Rh₄NiAu [P4/mmm] | PBEsol+DMFT | coefficient of the T-linear term in the electronic heat capacity: 30.078 mJ/(mol K²)